First-principles data

Formula & Symmetry & System & Method & Remark & Result \\
\hline
Ta3N5 & Cmcm & interstitial Zn & a hydrogen-like model (on r²SCAN's band mass) & a hydrogen-like estimate & donor level below the CBM 0.00 eV; depth ΔE of the deepest defect level from the closer of E$_{c}$ and E$_{v}$ 0.01 eV \\
NaOsWO$_{6}$ & R3 & - & HSE06 & - & ρ 7.49 g/cm3 \\
Ta$_{3}$W$_{4}$ & I4/mmm & - & r2SCAN & - & magnetic moment 0.00 μB per atom \\
La$_{4}$NiPt$_{3}$Si$_{4}$ & C2 & at a pressure of 1 GPa & r2SCAN & - & softest optical mode frequency at q = 0 (negative if unstable) 66.17 cm^-1 \\
Tb2SiO4Se & Pbcm & - & r2SCAN & - & average phonon frequency of the Tb atoms 126 cm^-1; average phonon frequency of the Si atoms 589 cm^-1; average phonon frequency of the O atoms 490 cm^-1; average phonon frequency of the Se atoms 138 cm^-1 \\
BaRhP & Cmce & - & r2SCAN & - & electric field gradient (EFG) V$_{zz}$ at phosphorus nuclei -5.32 ×10²¹ V/m²; EFG asymmetry (P) 0.88 \\
manganese tetrachloride & P2/c & - & r²SCAN+U+rVV10 & - & energy above the convex hull 67 meV per atom; ρ 2.86 g/cm3 \\
β-ruthenium tetraphosphide & - & valence-band holes & r²SCAN + spin-orbit coupling & The undoped crystal's own electrons and holes change the coefficient by 10 μV/K or more up to 10¹⁸ per cm³ at 900 K, and the second set's often at heavier doping and lower temperature too. Those values hang on the gap, and on giving electrons and holes the same relaxation time. r2SCAN usually makes a gap too narrow. HSE06 gives these bands a gap of 1.92 eV & Seebeck coefficient S at room temperature and doping concentration 1e+18 cm⁻³ 600 μV K⁻¹; Seebeck coefficient S at room temperature and doping concentration 1e+19 cm⁻³ 403 μV K⁻¹; Seebeck coefficient S at room temperature and doping concentration 1e+20 cm⁻³ 220 μV K⁻¹; Seebeck coefficient S at room temperature and doping concentration 1e+21 cm⁻³ 74 μV K⁻¹ \\
Sn$_{3}$SiGe$_{4}$ & Amm2 & - & PBEsol & without LO-TO splitting & maximum zone-center phonon frequency (no LO-TO splitting) 333 cm^-1 \\
sillimanite (Al$_{2}$SiO$_{5}$) & - & $\mathrm{Al_{i}}$ & r²SCAN with HSE06 band edges & further charges may be stable & full width at half maximum of the emission band at room temperature for hole capture at charge +2 0.94 eV \\
Nb3V5 & Cmmm & (100) surface, 7.8 Å film & optPBE-vdW & - & average DOS within approximately ±0.2 eV of the Fermi level 1.141 states/eV per atom \\
Ba$_{2}$Au$_{3}$Al$_{5}$ & Ibam & - & r2SCAN & - & shear modulus 29.5 GPa; E 77.2 GPa; Poisson coefficient 0.31; ρ 7.27 g/cm3; inverse volume compressibility 67.6 GPa; universal anisotropy index A^U 0.80 \\
Sc$_{5}$Co$_{2}$Au & I4/mcm & - & r2SCAN & - & average volume of scandium atoms by Bader partitioning 12.8 Å^3; average volume of cobalt atoms by Bader partitioning 24.4 Å^3; average volume of gold atoms by Bader partitioning 38.6 Å^3 \\
Sc$_{6}$Sb$_{5}$Se & C2/m & - & r2SCAN & - & mean atomic volume 24.6 Å^3/atom \\
Cs2Sb2O5 & P1 & - & HSE06 & - & calculated E$_{g}$^dir 4.83 eV; calculated band gap with SOC 4.65 eV; calculated min. direct gap (incl. SOC) 4.82 eV \\
C15H26Br2N2Zn & P1 & - & r²SCAN+rVV10 shifted to the HSE06 gap & - & n (λ = 589 nm, E at 27° to c) 1.67; 589 nm refractive index along an indicatrix axis inclined at 19° to b 1.69; n(589 nm) nearly ⊥ bc 1.71 \\